First-principles data

| Compound | Symmetry | Method | Reflectance at 450 nm [%] | Reflectance at 550 nm [%] | Reflectance at 633 nm [%] | Reflectance at 650 nm [%] |
|---|---|---|---|---|---|---|
| PtPdSrBa | Amm2 | r2SCAN | 44 | 43 | 41 | 42 |
| Pt₂Li₃P | I4₁/amd | r2SCAN | 55 | 52 | 49 | 48 |
| SnAgPt₂ | Fm3̄m | r2SCAN | 33 | 46 | 55 | 57 |
| AuIrHf₂ | P4/mmm | r2SCAN | 29 | 50 | 64 | 66 |
| Ga₂PtLa | Cmcm | r2SCAN | 46 | 45 | 46 | 48 |
| Pt₃PdNi₂ | P4/mmm | r2SCAN | 66 | 68 | 72 | 73 |
| AlPd₂Sc | P4/mmm | r2SCAN | 34 | 42 | 59 | 62 |
| FeSmB₄ | Pbam | r2SCAN | 40 | 43 | 46 | 46 |
| La2RhAuCd4 | Amm2 | r2SCAN | 56 | 56 | 52 | 50 |